First-principles data

When Ni3V2O8 (nickel orthovanadate) (P21/c) is calculated with r²SCAN, the unit-cell volume (Z = 2) is 288.6 Å³ and the volume per atom is 11.10 Å³. We ran r²SCAN on ordered Sn0.75Si0.25 (P3m1) and found that its unit cell volume is 124.8 Å³, its number of atoms in the cell is 4 and its volume per atom is 31.20 Å³. When AlMo3CN (P-3m1) is calculated with r²SCAN, the unit-cell volume is 144.6 Å³ and the number of formula units Z is 2. When PdNaI3 (P2/m) is calculated with r2SCAN+rVV10, the cell volume is 385.2 Å³, the number of atoms in the cell is 10 and the volume per atom is 38.52 Å³. We ran GFN1-xTB (tight binding) on hexagonal diamond elemental silicon (P63/mmc) and found that its volume of the unit cell is 88.11 Å³, its number of atoms in the cell is 4 and its volume per atom is 22.03 Å³. When vacancy-ordered double perovskite Rb2ZrCl6 (Fm-3m) is calculated with LDA, the unit-cell volume is 926.3 Å³ and the number of formula units Z is 4. When CrCsSe2 (R-3m) is calculated with PBE, the volume of the conventional unit cell (hexagonal axes, 12 atoms) is 320.6 Å³ and the volume per atom is 26.72 Å³. When Rb2Na2TiSe4 (C222) is calculated with r2SCAN+D3(BJ), the cell volume (18 atoms) is 592.4 Å³ and the volume per atom is 32.91 Å³. We ran r²SCAN on Rh4LuNaB4 (F222) and found that its volume of the unit cell is 556.0 Å³, its number of atoms in the cell is 40 and its volume per atom is 13.90 Å³. When CdZnW2O8 (P2) is calculated with PET-OMat-S (machine-learned potential), the unit cell volume is 149.2 Å³, the number of atoms in the cell is 12 and the volume per atom is 12.44 Å³. We ran r2SCAN+rVV10 on H2I3 (Fdd2) and found that its volume of the unit cell (40 atoms) is 1229 Å³ and its volume per atom is 30.73 Å³. When AlHg2KTe4 (I222) is calculated with r²SCAN, the unit cell volume (16 atoms) is 589.0 Å³.